First-principles data

RbMgCd₃Sb₃ (#25) / r2SCAN+rVV10 / mean Bader charge (Rb) 0.80 e / mean Bader charge (Mg) 1.56 e / mean Bader charge (Cd) 0.30 e / mean Bader charge (Sb) -1.08 e
Y₂ZrN₃ (#139) / DFT-PBEsol (remark: without LO-TO splitting) / highest zone-center phonon frequency 551 cm⁻¹
RbLiPaSe₃ (#63) / r2SCAN+rVV10 / energy above hull 0.0 meV/atom / cohesive energy 4.53 eV/atom / density 5.42 g/cm³ / formation energy with spin-orbit coupling -1.621 eV/atom
zinc hexafluorotitanate (ZnTiF₆) (#148), H in an interstitial position / DD-RSH-CAM / transition level above valence band (+1/0) 7.75 eV / transition level above valence band (0/-1) 10.21 eV